First-principles data

With PBEsol, we obtain for TiRu₃Be₈ (space group P3m1) (compare: mixture) a volume calculated with the PBEsol functional of 9.53 Å³ per atom and a PBEsol formation energy of -0.426 eV atom⁻¹. With PBEsol, we obtain for MnCu₂ (space group Pbcm) (compare: mixture) a volume calculated with the PBEsol functional of 11.57 Å³ per atom, a PBEsol formation energy of 0.109 eV atom⁻¹ and a maximum atomic moment m_max at the PBEsol level of 2.60 Bohr magnetons.